Within r²SCAN, Y₃Cu₄Si₂ in C2/m is found to have a reflectance (450 nm) of 34 %, a reflectance (550 nm) of 56 %, a reflectance (633 nm) of 62 % and a reflectance (650 nm) of 64 %. Within r²SCAN, Ti₂Pt₂In in P4/mbm is found to have a reflectance (450 nm) of 54 %, a reflectance (550 nm) of 56 %, a reflectance (633 nm) of 58 % and a reflectance (650 nm) of 57 %. Within r²SCAN, NbW₃Mo₈ in Cmmm is found to have a reflectance (450 nm) of 59 %, a reflectance (550 nm) of 58 %, a reflectance (633 nm) of 60 % and a reflectance (650 nm) of 61 %. Within r²SCAN, full-Heusler Co₂FeSn is found to have a reflectance (450 nm) of 45 %, a reflectance (550 nm) of 64 %, a reflectance (633 nm) of 64 % and a reflectance (650 nm) of 63 %. La2Au3Ga in Pmm2 was studied in r²SCAN, where its reflectance (450 nm) equals 44 %, its reflectance (550 nm) equals 52 %, its reflectance (633 nm) equals 59 % and its reflectance (650 nm) equals 60 %. TiNiPdZn in I4̄m2 was studied in r²SCAN, where its reflectance (450 nm) equals 54 %, its reflectance (550 nm) equals 57 %, its reflectance (633 nm) equals 54 % and its reflectance (650 nm) equals 54 %. PrAlSi2 in P-3m1 was studied in r²SCAN, where its reflectance (450 nm) equals 48 %, its reflectance (550 nm) equals 50 %, its reflectance (633 nm) equals 52 % and its reflectance (650 nm) equals 52 %. Within r²SCAN, Li₂Y₂Ge₃ in Cmcm is found to have a reflectance (450 nm) of 47 %, a reflectance (550 nm) of 47 %, a reflectance (633 nm) of 47 % and a reflectance (650 nm) of 46 %. Sr₃PtZn in P2₁/m was studied in r²SCAN, where its reflectance (450 nm) equals 37 %, its reflectance (550 nm) equals 43 %, its reflectance (633 nm) equals 55 % and its reflectance (650 nm) equals 56 %. MgHfZr₂ in R3̄m was studied in r²SCAN, where its reflectance (450 nm) equals 58 %, its reflectance (550 nm) equals 60 %, its reflectance (633 nm) equals 57 % and its reflectance (650 nm) equals 56 %. SrAl₇ in Fm3̄m was studied in r²SCAN, where its reflectance (450 nm) equals 83 %, its reflectance (550 nm) equals 82 %, its reflectance (633 nm) equals 81 % and its reflectance (650 nm) equals 81 %. Within r²SCAN, Y₆BiS₄ in Cmcm is found to have a reflectance (450 nm) of 31 %, a reflectance (550 nm) of 47 %, a reflectance (633 nm) of 54 % and a reflectance (650 nm) of 56 %. YSnBi in Cmcm was studied in r2SCAN+rVV10, where its reflectance (450 nm) equals 52 %, its reflectance (550 nm) equals 52 %, its reflectance (633 nm) equals 57 % and its reflectance (650 nm) equals 58 %. La2AgAl3 in P63/mmc was studied in r²SCAN, where its reflectance (450 nm) equals 59 %, its reflectance (550 nm) equals 63 %, its reflectance (633 nm) equals 61 % and its reflectance (650 nm) equals 61 %. TiNiB in Cmcm was studied in r²SCAN, where its reflectance (450 nm) equals 53 %, its reflectance (550 nm) equals 53 %, its reflectance (633 nm) equals 51 % and its reflectance (650 nm) equals 51 %. LaAu₃Bi in Cmcm was studied in r²SCAN, where its reflectance (450 nm) equals 50 %, its reflectance (550 nm) equals 59 %, its reflectance (633 nm) equals 59 % and its reflectance (650 nm) equals 60 %.